Calculated properties

1. BaOCl in C2/m: r2SCAN+D3(BJ) (remark: without LO-TO splitting) highest-frequency Γ mode without LO–TO splitting 831 cm⁻¹
2. Ag3SbSe2S2 in C2: r2SCAN and r2SCAN+rVV10 static ε_r 12.7
3. MgCdZnO3 in #186: DFT (r2SCAN) average electron effective mass 0.22 mₑ
4. Cu2GaAlO2(AsO4)2 in #4: DFT (r2SCAN) distance between the nearest arsenic and oxygen atoms 1.68 angstrom, distance between the nearest aluminum and oxygen atoms 1.75 angstrom, distance between the nearest gallium and oxygen atoms 1.82 angstrom, distance between the nearest copper and oxygen atoms 1.93 angstrom
5. Hg3SeTe2 in #156: DFT-PBEsol cell volume per atom 32.6 A^3/atom
6. hexagonal Zr3Al3C5(0001)/monoclinic Y2SiO5(20-1) stack: r2SCAN+rVV10 with HSE06 band edges (remark: this method failed a lab check: a barrier's change between two metals on one substrate) electron injection barrier 1.64 eV, hole injection barrier 4.92 eV
7. RbNdP4O12 in #15: r2SCAN shifted to the HSE06 gap (remark: 4f levels left out) optical absorption edge at 1 μm⁻¹ (direct transitions only) 7.93 eV, calculated optical absorption onset relative to E_g 0.52 eV, optical absorption edge at 10 μm⁻¹ (direct transitions only) 8.64 eV, direct optical absorption coefficient α at λ = 589 nm 0.00 per μm, ideal solar cell efficiency for a 0.5 μm thick absorber with direct absorption only 0.0 %
8. WMoTaC3 in #174: hybrid DFT (HSE06) electronic density of states near the Fermi level (within about 0.2 eV) 0.288 states/eV per atom
9. amorphous Zn42Ge29W20Ga9 oxide: r2SCAN+rVV10 (remark: a learned potential made the glass) harmonic specific heat at 500 K 0.502 J g⁻¹ K⁻¹, harmonic specific heat at 600 K 0.521 J g⁻¹ K⁻¹
10. YPd14Au in P4/mmm: DFT (r2SCAN) number of electrons in occupied 4d states per Y atom 2.0, occupied Y 4d band centre relative to E_F -3.04 eV, number of electrons in occupied 4d states per Pd atom 9.3, occupied Pd 4d band centre relative to E_F -2.39 eV, number of electrons in occupied 5d states per Au atom 9.7, occupied Au 5d band centre relative to E_F -4.07 eV
11. MgHf4InN2 in #187: DFT (r2SCAN) B_0 135 GPa
12. Hf6IrSb2 in P-62m: DFT (r2SCAN) formation energy -0.67 eV atom⁻¹
13. Cs2LiRhBr6 in P-3m1: r2SCAN+rVV10 energy above the hull (EAH) 0.0 meV per atom, cohesive energy (E_coh) 3.24 eV atom⁻¹, crystal density 4.71 g cm⁻³
14. NbRh4Ga5 in #123: DFT (r2SCAN) width of the hyperbolic frequency range 0.00 eV, average interband dielectric loss factor ε″ over the 800–2500 nm band 35
15. MoReSn2S8 in #187, Bi_Mo defect, 1 in 4: r2SCAN+D3(BJ) (remark: doubtful: the cells may differ in a second way, such as a distortion that only some of them made, so their differences needn't come from the stated change) a 3.445 angstrom, c-axis lattice parameter 24.05 angstrom
16. Lu3ScGe4 in #8, +2% biaxial strain in the (010) plane: DFT (r2SCAN) (remark: doubtful) elastic strain energy 9.872 meV per atom
17. SmNiSi3 in #65: DFT (r2SCAN) average Bader volume per Sm atom 17.3 Å3, average Bader volume per Ni atom 14.5 Å3, average Bader volume per Si atom 17.3 Å3
18. WMo3Se2S6 in #187: r2SCAN+rVV10 and r2SCAN largest longitudinal component of the piezoelectric stress tensor in any direction 0.04 C m⁻², longitudinal piezoelectric d constant maximised over direction 0.2 pC/N, highest shear-mode piezoelectric charge coefficient 0.5 pC/N, hydrostatic charge coefficient d_h (absolute value) 0.0 pC/N, maximum longitudinal piezoelectric voltage coefficient g_33* 1.8 mV m/N, maximum thickness-mode electromechanical coupling coefficient k_t² 0.0 %
19. skutterudite Sn3Ir2S3 in #148, V_Ir⁰ defect, Ir-rich: DFT (r2SCAN) defect formation energy 2.75 eV
20. K6BrF5 in #12: DFT (r2SCAN) formation energy -2.71 eV atom⁻¹
21. Tb3Cu4Sn4 in #71: DFT (r2SCAN) Tb 5d PDOS at E_F (states/eV/Tb atom) 0.33, Cu 3d PDOS at E_F (states/eV/Cu atom) 0.063, Sn 5s PDOS at E_F (states/eV/Sn atom) 0.011, Sn 5p PDOS at E_F (states/eV/Sn atom) 0.17
22. LaPd4Au in #216: DFT (r2SCAN) EFG V_zz (La) 0.00 ×10²¹ V/m², EFG V_zz (Pd) -4.80 ×10²¹ V/m², palladium electric field gradient (EFG) asymmetry parameter 0.00, magnitude of the Pd quadrupole coupling constant 76.5 MHz, max. NQR freq. (Pd) 23.0 MHz, EFG V_zz (Au) 0.00 ×10²¹ V/m²
23. V2.25Cr0.75S4 in #12, randomly substituted solid solution: hybrid DFT (HSE06) calculated band-gap energy 0.80 eV
24. CsGaCl4 in #62: r2SCAN+rVV10 EFG V_zz (Cs) -3.75 ×10²¹ V/m², cesium electric field gradient (EFG) asymmetry parameter 0.12, magnitude of the Cs quadrupole coupling constant 0.311 MHz, max. NQR freq. (Cs) 0.066 MHz, EFG V_zz (Ga) -0.95 ×10²¹ V/m², gallium electric field gradient (EFG) asymmetry parameter 0.61